{"formula": "aluminum arsenite", "sg": "#62", "xc": "rev-vdW-DF2", "magnetic moment [μB/formula unit]": 0.00}
{"formula": "Cu1 F1 Fe1 O2", "sg": "#62", "xc": "DFT (r2SCAN)", "magnetic moment [μB/formula unit]": 4.0}
{"formula": "BaTbCuSeS2", "sg": "Pnma", "xc": "hybrid DFT (HSE06)", "remark": "4f moments left out", "magnetic moment [μB/formula unit]": 0.00}
{"formula": "molybdenum nickel carbide (Mo₆Ni₆C)", "sg": "#227", "xc": "DFT (r2SCAN)", "magnetic moment [μB/formula unit]": 0.00}
{"formula": "CaMg8Tc(CN2)10", "sg": "P-3m1", "xc": "DFT (r2SCAN)", "remark": "the magnetic order is undecided", "magnetic moment [μB/formula unit]": 1.00}
{"formula": "Ta3VSb12O32", "sg": "P1", "xc": "DFT (r2SCAN)", "magnetic moment [μB/formula unit]": 0.00}
{"formula": "NaLiReCl6", "sg": "P-31c", "xc": "DFT (r2SCAN)", "magnetic moment [μB/formula unit]": 0.00}
{"formula": "barium molybdenum oxide (BaMoO₃)", "sg": "#123", "xc": "r²SCAN+U", "magnetic moment [μB/formula unit]": 0.00}
{"formula": "B1 Co8 N1", "sg": "#111", "xc": "DFT-PBEsol", "remark": "another spin order may be lower", "magnetic moment [μB/formula unit]": 8.36}
{"formula": "Li2MnBr2Cl2", "sg": "Pmm2", "xc": "r²SCANh", "remark": "another spin order may be lower", "magnetic moment [μB/formula unit]": 5.00}
{"formula": "CaPdZn", "sg": "Pnma", "xc": "DFT (r2SCAN)", "magnetic moment [μB/formula unit]": 0.00}
{"formula": "hafnium disilicide", "sg": "#180", "xc": "DFT (r2SCAN)", "magnetic moment [μB/formula unit]": 0.00}
{"formula": "bismuth iridium fluoride (BiIrF₆)", "sg": "#166", "xc": "DFT (r2SCAN)", "magnetic moment [μB/formula unit]": 0.00}
{"formula": "S2 Se2 Sn1 V1", "sg": "#164", "xc": "r²SCAN+rVV10", "remark": "another spin order may be lower", "magnetic moment [μB/formula unit]": 1.05}
{"formula": "calcium niobium nitride (CaNb₂N₄)", "sg": "#7", "xc": "r²SCAN+rVV10", "magnetic moment [μB/formula unit]": 0.00}
{"formula": "Cl1 Li1 O2 Pb2", "sg": "#8", "xc": "DFT (LDA)", "magnetic moment [μB/formula unit]": 0.00}
{"formula": "Sr3HfMn2O9", "sg": "P-3m1", "xc": "rSCAN", "magnetic moment [μB/formula unit]": 0.00}
{"formula": "LiZr2Pt3As3", "sg": "Imm2", "xc": "r²SCAN+rVV10", "magnetic moment [μB/formula unit]": 0.00}
{"formula": "CuMg3O4", "sg": "R-3m", "xc": "vdW-DF-C09", "remark": "another spin order may be lower", "magnetic moment [μB/formula unit]": 1.00}
{"formula": "Na2CoP2O7", "sg": "P42/mnm", "xc": "r²SCAN+U", "magnetic moment [μB/formula unit]": 0.00}
{"formula": "Sc-Ti-Nb compound ScTiNb", "sg": "#129", "xc": "DFT (r2SCAN)", "magnetic moment [μB/formula unit]": 0.00}
{"formula": "indium selenide (In₂Se₅)", "sg": "#12", "xc": "r²SCAN+rVV10", "magnetic moment [μB/formula unit]": 0.00}
{"formula": "nickel copper carbide (NiCu₄C₄)", "sg": "#164", "xc": "DFT (r2SCAN)", "remark": "the magnetic order is undecided", "magnetic moment [μB/formula unit]": 0.26}
{"formula": "Eu3Ni6Al2", "sg": "Im-3m", "xc": "PBE+U", "remark": "another spin order may be lower", "magnetic moment [μB/formula unit]": 21.57}
{"formula": "barium calcium tantalum nitride (BaCaTaN₃)", "sg": "#15", "xc": "DFT (r2SCAN)", "magnetic moment [μB/formula unit]": 0.00}
{"formula": "Bi6 O8 Se1", "sg": "#148", "xc": "hybrid DFT (HSE06)", "magnetic moment [μB/formula unit]": 0.00}
{"formula": "Sc-Ni-Co compound ScNi₄Co", "sg": "#216", "xc": "OFR2", "magnetic moment [μB/formula unit]": 2.94}
{"formula": "Ba2La2NiAs4", "sg": "Pm", "xc": "DFT (r2SCAN)", "magnetic moment [μB/formula unit]": 0.21}
{"formula": "AlCH", "sg": "P4/nmm", "xc": "rev-vdW-DF2", "magnetic moment [μB/formula unit]": 0.00}
{"formula": "KPt3Si", "sg": "P6/mmm", "xc": "DFT (r2SCAN)", "magnetic moment [μB/formula unit]": 0.00}
{"formula": "rhombohedral antimony telluride", "xc": "vdW-DF3-opt2", "magnetic moment [μB/formula unit]": 0.00}
{"formula": "Ti-Zr-Al compound TiZr₂Al", "sg": "#225", "xc": "DFT (LDA)", "remark": "not the ground state", "magnetic moment [μB/formula unit]": 1.01}